tetragonal HfTa2Al2 (space group #127) was studied in r²SCAN, where its electric field gradient (EFG) V_zz at hafnium nuclei equals -0.99 ×10²¹ V/m², its EFG asymmetry parameter η at the Hf site equals 0.00, its Hf quadrupolar coupling constant C_Q (absolute value) equals 80.6 MHz, its position of the highest-frequency peak in the hafnium NQR spectrum equals 17.3 MHz, its electric field gradient (EFG) V_zz at tantalum nuclei equals -14.9 ×10²¹ V/m² and its EFG asymmetry parameter η at the Ta site equals 0.05. Within GGA-PBEsol, rhombohedral Na4BaSb2 (space group #166) (on the lattice of Na4BaAs2) is found to have a lowest zone-center optical phonon frequency (negative if imaginary) of 45.70 cm-1. Within PET-OMat-S (machine-learned potential), monoclinic Cu2MgSiSe2Te2 (space group #5) (remark: without LO-TO splitting) is found to have an ω_max(Γ) of 369 cm-1. Within r²SCAN, rhombohedral Y2RuZn3 (space group #166) is found to have an electric field gradient (EFG) V_zz at yttrium nuclei of 3.45 ×10²¹ V/m², an EFG asymmetry parameter η at the Y site of 0.00, an electric field gradient (EFG) V_zz at ruthenium nuclei of 1.48 ×10²¹ V/m², an EFG asymmetry parameter η at the Ru site of 0.00, a Ru quadrupolar coupling constant C_Q (absolute value) of 16.5 MHz and a position of the highest-frequency peak in the ruthenium NQR spectrum of 4.94 MHz. Within r²SCAN, orthorhombic SrSmCuSe2S (space group #63) is found to have an electron effective mass along the a axis of 0.35 m0, a m_e*[010] of 0.78 m0 and an electron effective mass along [001] of 0.93 m0. stannite CZGS (+1% uniaxial strain along [001]) was studied in HSE, where its V/N equals 18.8 Å³/atom. Within r²SCAN, tetragonal LaCo2B2(001) surface (space group #139) (no spin) is found to have a γ_surf of 1.59 J/m2. Tl3IrF6 (space group Immm) was studied in HSE, where its calculated smallest valence-to-conduction band separation at the same k-point equals 3.35 eV, its calculated electronic band gap E_g with SOC included equals 2.75 eV and its calculated minimum direct band gap with spin-orbit coupling equals 2.77 eV.